DFT results

δ-WN [P-6m2, hexagonal] was studied in mBEEF, where its unit cell volume (Z = 1) equals 20.00 Å³.
SrCuSF [P4/nmm, tetragonal] was studied in DFT (r2SCAN), where its unit cell volume equals 134.5 Å³ and its number of atoms in the cell equals 8.
Within DFT (r2SCAN), YbPdAs [P63/mmc, hexagonal] is found to have a unit cell volume (6 atoms) of 122.0 Å³.
LuMg2Ni [Cmcm, orthorhombic] was studied in DFT (r2SCAN), where its unit cell volume (16 atoms) equals 331.0 Å³.